Calculated properties

compound; symmetry; method; result
SnCd3Ag2; C2/m; r2SCAN; "cell volume (12 atoms) 249.1 Å³; volume per atom 20.76 Å³"
zirconium difluoride (ZrF2); I4/mmm; PET-OMat-S (machine-learned potential); "cell volume (Z = 2) 82.55 Å³; volume per atom 13.76 Å³"
PtK2Te; Cmcm; r2SCAN+rVV10; cell volume (16 atoms) 474.7 Å³
Sn4OsCs; I4/mcm; PBE; cell volume (24 atoms) 789.1 Å³
MgSb2O6; P-31m; HSE06; cell volume (9 atoms) 105.2 Å³
AsN3S20Cl4; Pm; r2SCAN+D4; "cell volume 777.0 Å³; number of formula units Z 1"
GaMo4S8; F-43m; r2SCAN; "cell volume 940.7 Å³; number of formula units Z 4; volume per atom 18.09 Å³"
KNaGeF6; F-43m; PET-MAD-S 1.6 (machine-learned potential); cell volume (Z = 4) 530.2 Å³
Nb11Ni; Immm; HSE06; cell volume (Z = 2) 414.2 Å³
CaMn8S16; P-3m1; r2SCAN+rVV10; "cell volume (25 atoms) 482.0 Å³; volume per atom 19.28 Å³"
Ge5C; P3m1; PBE; "cell volume 120.6 Å³; number of atoms in the cell 6"
Sn2BiAuO6; Pmm2; PBE; cell volume (Z = 1) 144.1 Å³
Li2GeSTe2; P3m1; PBEsol; cell volume (Z = 1) 126.1 Å³
Rb2MgCaF6; Fm-3m; TPSSh; cell volume (40 atoms) 624.3 Å³
ZnY2GeO6; Fddd; r2SCAN; "cell volume 3955 Å³; number of formula units Z 32"
Zn2Hg3Se2Te3; Cm; PET-OMAD-S (machine-learned potential); "cell volume 584.0 Å³; number of formula units Z 2"
Pt2NbZn; P4/mmm; HSE06; "cell volume 60.51 Å³; number of formula units Z 1"
NaCaBe2B2O6F; Cc; r2SCAN; cell volume (52 atoms) 524.2 Å³
NbOsSi; Pnma; r2SCAN; cell volume (12 atoms) 178.9 Å³
SnHfSi2O8; P1; PBE; "cell volume 233.3 Å³; number of formula units Z 1; volume per atom 19.44 Å³"
V6W; R-3; PBEsol; "cell volume (hexagonal axes) 282.5 Å³; number of atoms in the cell 21; volume per atom 13.45 Å³"
iridium monoboride (IrB); Pnma; PBEsol; "cell volume (Z = 4) 88.83 Å³; volume per atom 11.10 Å³"
FeCo2Se4; C2/m; SevenNet-l3i5 (machine-learned potential); "cell volume (Z = 2) 233.2 Å³; volume per atom 16.66 Å³"
Ba3Ni4Ga4; I-43m; PBE; "cell volume 469.7 Å³; number of atoms in the cell 22"